Computed values

formula  symmetry  functional  shear modulus G [GPa]  Young modulus [GPa]
DyNbB4  P6/mmm  PBEsol  224  509